Simulation summary

formula & symmetry & functional & total magnetic moment per atom [μB/atom] \\
\hline
Hf$_4$Ti$_2$C & P$\bar{3}$m1, No. 164 & r2SCAN meta-GGA & 0.00 \\